r²SCAN gives type-d KCuF3 an elastic constant (C11) of 89.9 GPa, an elastic constant (C12) of 35.3 GPa, an elastic constant (C13) of 47.0 GPa, an elastic constant (C33) of 152 GPa, an elastic constant (C44) of 30.1 GPa and an elastic constant (C66) of 35.3 GPa.

r2SCAN and r2SCAN+rVV10 predicts that Ag2SiSe3 in Cmc2_1 has a highest polar longitudinal frequency of 472 cm-1.

r²SCAN gives Mn8Co2C in Pmmm a field gradient Vzz (Co) of -1.49 ×10²¹ V/m², a field gradient's asymmetry (Co) of 0.25, a quadrupole coupling size (Co) of 15.1 MHz, a highest NQR line (Co) of 3.22 MHz, a field gradient Vzz (C) of 2.23 ×10²¹ V/m² and a field gradient's asymmetry (C) of 0.43.

r²SCAN gives CaYCu2Ge2 in P-3m1 a daylight through a 10 nm film of 39 %, a width of hyperbolic range of 0.05 eV and a mean interband ε2 from 800 to 2500 nm of 31.